Simulation summary

r²SCAN gives Mg2Si2As3P (space group C2) (remark: signs depend on the cell's orientation) a piezoelectric stress coefficient e14 of 0.14 C m⁻², a piezoelectric stress coefficient e16 of -0.15 C m⁻², a piezoelectric stress coefficient e21 of -0.08 C m⁻², a piezoelectric stress coefficient e22 of 0.00 C m⁻², a piezoelectric stress coefficient e23 of 0.11 C m⁻² and a piezoelectric stress coefficient e25 of 0.05 C m⁻².